formula; space group; functional; unit cell volume [Å³]; number of formula units Z
MnS₂; Pa3̄; MACE-MPA-0 (machine-learned potential); 164.2; 4